tetragonal ZrO2, at 20 GPa | PET-OMAD-S (machine-learned potential) | frequency of the lowest Γ-point optical mode (negative values denote imaginary frequencies) 168.5 cm⁻¹ | directionally averaged linear coefficient of thermal expansion (CTE) at 300 K 6.001 ppm/°C | in-plane (⊥ c) coefficient of linear thermal expansion at 300 K 5.716 ppm/°C | linear thermal expansion coefficient parallel to the c axis at 300 K 6.569 ppm/°C | Grüneisen parameter at 300 K 1.770 | Cp at 300 K 54.30 J/(mol K) [experimental value: ZrO2 (tetragonal (Y-TZP), P42/nmc) at ambient pressure: linear thermal expansion coefficient = 10 10⁻⁶/K (ceramic, yttria-stabilised); ZrO2 (tetragonal, P42/nmc) at ambient pressure: linear thermal expansion coefficient = 10 10⁻⁶/K (ceramic, yttria-stabilised (Y-TZP)), linear thermal expansion coefficient = 11.4 10⁻⁶/K (along c, yttria-stabilised), heat capacity = 51.6 J/(mol K) (ceramic, 298 K)]
Ca2AgSn (Fm-3m, #225) | PBEsol | frequency of the lowest Γ-point optical mode (negative values denote imaginary frequencies) 54.61 cm⁻¹ | directionally averaged linear coefficient of thermal expansion (CTE) at 300 K 19.09 ppm/°C | Grüneisen parameter at 300 K 1.618 | Cp at 300 K 100.48 J/(mol K) | entropy at 298.15 K 178.88 J/(mol K)
full-Heusler HfRu2Sn | r2SCAN | frequency of the lowest Γ-point optical mode (negative values denote imaginary frequencies) 162.3 cm⁻¹ | directionally averaged linear coefficient of thermal expansion (CTE) at 300 K 6.633 ppm/°C | Grüneisen parameter at 300 K 1.830 | Cp at 300 K 95.40 J/(mol K) | entropy at 298.15 K 127.36 J/(mol K)
TaTiWMo (F-43m, #216) | PBEsol | frequency of the lowest Γ-point optical mode (negative values denote imaginary frequencies) 161.7 cm⁻¹ | directionally averaged linear coefficient of thermal expansion (CTE) at 300 K 6.534 ppm/°C | Grüneisen parameter at 300 K 1.737 | Cp at 300 K 98.28 J/(mol K) | entropy at 298.15 K 134.12 J/(mol K)
BSi2Bi (I-42d, #122) | PBEsol | frequency of the lowest Γ-point optical mode (negative values denote imaginary frequencies) 76.50 cm⁻¹ | directionally averaged linear coefficient of thermal expansion (CTE) at 300 K 3.836 ppm/°C | Grüneisen parameter at 300 K 0.583 | Cp at 300 K 80.72 J/(mol K) | entropy at 298.15 K 98.72 J/(mol K)
wurtzite ZnSe, at 3 GPa | PET-OMAD-S (machine-learned potential) | frequency of the lowest Γ-point optical mode (negative values denote imaginary frequencies) 46.45 cm⁻¹ | directionally averaged linear coefficient of thermal expansion (CTE) at 300 K 5.332 ppm/°C | in-plane (⊥ c) coefficient of linear thermal expansion at 300 K 6.063 ppm/°C | linear thermal expansion coefficient parallel to the c axis at 300 K 3.870 ppm/°C | Grüneisen parameter at 300 K 0.658 | Cp at 300 K 47.14 J/(mol K) [experimental value: ZnSe (F-43m) at ambient pressure: linear thermal expansion coefficient = 7.6 10⁻⁶/K (300 K), linear thermal expansion coefficient = 7.1 10⁻⁶/K (273 K), Grüneisen parameter = 0.75 (high-temperature value, thermal expansion); ZnSe (sphalerite, F-43m) at ambient pressure: linear thermal expansion coefficient = 7.8 10⁻⁶/K, heat capacity = 49 J/(mol K)]
Mg3S2Se (Immm, #71) | PET-OMAD-S (machine-learned potential) | frequency of the lowest Γ-point optical mode (negative values denote imaginary frequencies) 116.1 cm⁻¹ | directionally averaged linear coefficient of thermal expansion (CTE) at 300 K 13.91 ppm/°C | Grüneisen parameter at 300 K 1.460 | Cp at 300 K 140.40 J/(mol K) | entropy at 298.15 K 172.56 J/(mol K)
Sc2InYN4 (Cmmm, #65) | r2SCAN | frequency of the lowest Γ-point optical mode (negative values denote imaginary frequencies) 127.5 cm⁻¹ | directionally averaged linear coefficient of thermal expansion (CTE) at 300 K 9.560 ppm/°C | Grüneisen parameter at 300 K 2.088 | Cp at 300 K 162.96 J/(mol K) | entropy at 298.15 K 159.36 J/(mol K)
Al4As3Bi (P-43m) | PBEsol | frequency of the lowest Γ-point optical mode (negative values denote imaginary frequencies) 64.01 cm⁻¹ | directionally averaged linear coefficient of thermal expansion (CTE) at 300 K 4.309 ppm/°C | Grüneisen parameter at 300 K 0.545 | Cp at 300 K 180.00 J/(mol K) | entropy at 298.15 K 245.44 J/(mol K)
PtNiSi4 (R-3m, #166) | r2SCAN | frequency of the lowest Γ-point optical mode (negative values denote imaginary frequencies) 75.78 cm⁻¹ | directionally averaged linear coefficient of thermal expansion (CTE) at 300 K 8.578 ppm/°C | Grüneisen parameter at 300 K 1.656 | Cp at 300 K 134.16 J/(mol K) | entropy at 298.15 K 155.28 J/(mol K)
L12 ZrPt3 (Pm-3m, #221) | PET-OMAD-S (machine-learned potential) | frequency of the lowest Γ-point optical mode (negative values denote imaginary frequencies) 118.2 cm⁻¹ | directionally averaged linear coefficient of thermal expansion (CTE) at 300 K 8.891 ppm/°C | Grüneisen parameter at 300 K 2.327 | Cp at 300 K 98.12 J/(mol K) | entropy at 298.15 K 152.16 J/(mol K)
GaAl4N5 (I4/m) | r2SCAN | frequency of the lowest Γ-point optical mode (negative values denote imaginary frequencies) 248.4 cm⁻¹ | directionally averaged linear coefficient of thermal expansion (CTE) at 300 K 7.106 ppm/°C | in-plane (⊥ c) coefficient of linear thermal expansion at 300 K 7.298 ppm/°C | linear thermal expansion coefficient parallel to the c axis at 300 K 6.722 ppm/°C | Grüneisen parameter at 300 K 1.785 | Cp at 300 K 167.7 J/(mol K)